Simulation summary

When AlAuTi in F-43m is calculated with PBEsol (remark: doubtful), the static dielectric constant is 29.2.

When zinc-blende CdS in F-43m is calculated with PBEsol (remark: doubtful), the static dielectric constant is 10.0. Experimentally, CdS (hexagonal, P63mc) has a static permittivity of 8.9 (single crystal).

We ran r²SCAN on usovite (Al2MgCaBa2F14) and found that its static dielectric constant is 8.9.

When LiScO2 (lithium scandium oxide) in I41/amd is calculated with r²SCAN, the static dielectric constant is 23.0.

We ran r²SCAN and HSE06 on IrTaP3O12 in P1 and found that its static dielectric constant is 9.8.

We ran r²SCAN on InLuC3N6 in R3c and found that its static dielectric constant is 8.7.

We ran r²SCAN on ZnRbCsSe in F-43m and found that its static dielectric constant is 19.0.

When PdRbO6Br in P312 (on the lattice of CsPdO6Br) is calculated with LDA, the static dielectric constant is 9.2.

We ran PBEsol on Y4GaN5 in Imm2 and found that its static dielectric constant is 12.9.

When YNa3P2O8 in C2/m is calculated with PBEsol, the static dielectric constant is 15.4.

When Nb2HfO7 in Pa-3 is calculated with r²SCAN, the static dielectric constant is 10.4.

When NbSbO5 in C2/c is calculated with r²SCAN, the static dielectric constant is 26.6.

When MoTeSe in R3m is calculated with r²SCAN and r²SCAN+rVV10, the static dielectric constant is 15.4.

When CdZnCa4As4 in Cm is calculated with PBEsol (remark: doubtful), the static dielectric constant is 18.7.

When Ag2ScNaCl6 in R3 (-0.75% biaxial strain in the (0001) plane) is calculated with PBEsol, the static dielectric constant is 9.8.

We ran r²SCAN on ordered In0.8Al0.2P in Imm2 and found that its static dielectric constant is 11.9.